NpCd<sub>2</sub>Tl<sub>3</sub>Se<sub>6</sub> (space group No. 12) by r2SCAN+rVV10 → E<sub>hull</sub> 58 meV/atom, E<sub>coh</sub> per atom 3.35 eV/atom, crystallographic density D<sub>x</sub> 7.94 g/cm3
Ir<sub>6</sub>ZrMg<sub>5</sub> (space group No. 65) by r2SCAN meta-GGA → minimum Mg–Ir interatomic distance 2.68 angstrom, minimum Zr–Ir interatomic distance 2.72 angstrom
Al<sub>4</sub>Ga<sub>3</sub>Ca (space group No. 123) by HSE06 hybrid DFT → average volume per atom 19.8 Å³/atom
lanthanum niobate (space group No. 36) by r2SCAN shifted to the HSE06 gap → long-wavelength index of refraction 2.17, clamped-ion dielectric permittivity ε(∞) 4.69, refractive index n (λ = 589 nm) 2.23, long-wavelength Δn 0.035, refractive-index anisotropy at 589 nm 0.045, Abbe's number 28 [experiment: LaNbO4 (C2/c): refractive index = 2.2 (at 589 nm, greatest principal value)]
Sr<sub>6</sub>YAlB<sub>6</sub>O<sub>18</sub> (space group No. 148), vacant B site (VB), at the chemical potential limit most favorable to the defect by r2SCAN with HSE06 band edges → midgap formation energy 2.01 eV
IrLaSr (space group No. 11) by r2SCAN meta-GGA → strontium electric field gradient (V<sub>zz</sub>) 4.82 ×10²¹ V/m², (V<sub>xx</sub> − V<sub>yy</sub>)/V<sub>zz</sub> at the Sr site 0.02, size of the Sr NMR quadrupolar coupling C<sub>Q</sub> 35.5 MHz, highest-frequency Sr NQR line 5.92 MHz, lanthanum electric field gradient (V<sub>zz</sub>) 3.67 ×10²¹ V/m²
niobium pentachloride (space group No. 194) by r2SCAN meta-GGA (remark: doubtful) → electron effective mass m* 4.65 m_0
calcium manganite (space group No. 74) by r2SCAN+U → E(VB) − E(VB−1) in the spin channel of the valence-band maximum 0.11 eV
Sb<sub>0.18</sub>Se<sub>0.53</sub>S<sub>0.29</sub> glass by r2SCAN+rVV10 (remark: a learned potential made the glass) → harmonic phonon specific heat at 100 K 0.233 J/(g K), harmonic phonon specific heat at 150 K 0.277 J/(g K), harmonic phonon specific heat at 200 K 0.300 J/(g K), harmonic phonon specific heat at 250 K 0.313 J/(g K), harmonic phonon specific heat at 300 K 0.321 J/(g K), harmonic phonon specific heat at 400 K 0.329 J/(g K)
CaZrN2 (space group R-3m) by HSE06 hybrid DFT → calculated minimum direct band gap 2.13 eV, calculated band gap including spin-orbit coupling 1.38 eV, crystallographic density D<sub>x</sub> 5.02 g/cm3, formation energy ΔE<sub>cp</sub> relative to the most competing phases -152 meV/atom
WTiN<sub>2</sub> (space group No. 123) by r2SCAN meta-GGA → crystallographic density D<sub>x</sub> 11.01 g/cm3, E<sub>coh</sub> per atom 6.45 eV/atom, electronic density of states at the Fermi level N(E<sub>F</sub>) 0.50 per eV per atom
AlGa<sub>2</sub>InP<sub>4</sub> (space group No. 111), -0.5% equibiaxial strain in (001) by GGA-PBEsol → lowest optical phonon frequency at Γ (imaginary shown as negative) 77.84 cm-1, ⟨ε<sub>∞</sub>⟩ 10.18, direction-averaged n(0) 3.191